Q: What does r2SCAN+DMFT at 600 K with no U on the anions give for ZnNiMn2O6 [R3] (double counting: following, bands: r2scan, kelvin: 600, wavelength: 633)?
A: The gap of the paramagnet in DMFT's optics is 1.9 eV, the reflectance at 633 nm by DMFT is 23 %, the absorption coefficient at 633 nm by DMFT is 3.4 per μm, the photon energy at which an insulator's absorption reaches 5 per μm by DMFT is 2.1 eV and the solar absorptance of a 200 nm film by DMFT is 34 %.

Q: What does r2SCAN+rVV10 give for K2TlInCl6 [R3, no. 146]?
A: The electron mass (in the ab plane) is 0.75 m_e and the electron mass (along c) is 0.79 m_e.